Computed values

- BaBiO2I (Cmcm), (130) surface, ending in BaBiO2I over BaBiO2I: r²SCAN surface energy 0.36 J/m²
- tetragonal Fe6GaSi(101) surface (P4/mmm, tetragonal), a half-occupied layer of Fe termination above 2 Fe and GaSi: r²SCAN surface energy 2.34 J/m²
- hexagonal barium hexagallate(0001) surface (P6_3mc, hexagonal): r²SCAN (remark: may be polar) surface energy 1.23 J/m²
- orthorhombic indium oxide fluoride(111) surface (Fddd, orthorhombic): r²SCAN surface energy 1.03 J/m²